DFT results

| formula | symmetry | functional | volume of the unit cell [Å³] | number of atoms in the cell |
|---|---|---|---|---|
| orthorhombic PbAuInO5 | P2_12_12_1 | r2SCAN+rVV10 | 441.0 | 32 |